compound  symmetry  functional  result
SnSi₃  P-6m2  GFN1-xTB (tight binding)  conventional cell volume 194.0 Å³; number of atoms in the cell 8
SnSi3O8  C2  rigid-ion Morse (force field)  cell volume V (24 atoms) 354.5 Å³
Ba2AuBi6  Fm-3m  r2SCAN  cell volume 1228 Å³; number of formula units Z 4
Mn₅Si₂Al  I4/mmm  MACE-MPA-0 (machine-learned potential)  unit cell volume 181.0 Å³; number of formula units Z 2; volume per atom 11.31 Å³